Calculated properties

AlMo$_3$V$_2$ (#12) by DFT-r2SCAN → states at the Fermi level per eV per atom of its element (V 3d) 1.05, states at the Fermi level per eV per atom of its element (Mo 4d) 0.48, states at the Fermi level per eV per atom of its element (Al 3p) 0.26